DFT results

| Compound | Method | Remark | Result |
|---|---|---|---|
| cubic GaSb(110) covered by tetragonal Si$_{3}$Ge(112) [diamond structure (110)] | r²SCAN+rVV10 | - | work of separation 1.50 J/m2; shortest interatomic distance across the interface 2.37 angstrom |
| Pm-3m Ni3Ge(100) on Fm-3m Ca(100) | r²SCAN+rVV10 | - | work of separation 2.61 J/m2; shortest interatomic distance across the interface 2.47 angstrom; junction contact potential 2.23 eV |
| orthorhombic RuAs$_{2}$(010) covered by cuprite Cu$_{2}$O(111) | r²SCAN+rVV10 | - | work of separation 1.71 J/m2; shortest interatomic distance across the interface 2.31 angstrom; interface dipole potential -0.28 eV |
| monoclinic Zn$_{3}$Mo$_{2}$O$_{9}$(10$\bar{2}$) covered by monoclinic HfZrO$_{4}$(001) [ferroelectric hafnia (100)] | r²SCAN+rVV10 | - | work of separation 1.34 J/m2; shortest interatomic distance across the interface 1.91 angstrom; interface dipole potential -0.20 eV |
| I-42d ZnGeAs2(110) on Fm-3m SrF2(110) | r²SCAN+rVV10 | - | work of separation 0.62 J/m2; shortest interatomic distance across the interface 1.95 angstrom; interface dipole potential 2.28 eV |
| zircon-type CaCrO$_{4}$(100) covered by tetragonal HfO$_{2}$(101) | r²SCAN+rVV10 | - | work of separation 1.09 J/m2; shortest interatomic distance across the interface 2.12 angstrom; interface dipole potential -0.02 eV |
| cubic LaS(100) covered by hexagonal Mg(0001) | r²SCAN+rVV10 | - | work of separation 0.879 J/m2; shortest interatomic distance across the interface 2.81 angstrom; junction contact potential 1.83 eV |
| P-3m1 Sc2C(0001) on P-4m2 InGaAs2(112) [zincblende (110)] | r²SCAN+rVV10 | this method failed a lab check: work of separation | work of separation 2.49 J/m2 |
| orthorhombic LaGaO$_{3}$(100) covered by cubic Si(110), fit 2 | r²SCAN+rVV10 | - | work of separation 1.99 J/m2; shortest interatomic distance across the interface 1.75 angstrom; interface dipole potential 2.30 eV |
| fcc Co(111) covered by rhombohedral Sb(0001) | r²SCAN+rVV10 | - | work of separation 1.66 J/m2; shortest interatomic distance across the interface 2.63 angstrom; junction contact potential -1.02 eV |